crystal & space group & functional & unit cell volume (36 atoms) [Å³] & volume per atom [Å³] \\
\hline
Pd$_{2}$Cu$_{9}$Au$_{2}$Zn$_{3}$Sb$_{2}$ & I4/mmm, no. 139 & r2SCAN & 517.3 & 14.37 \\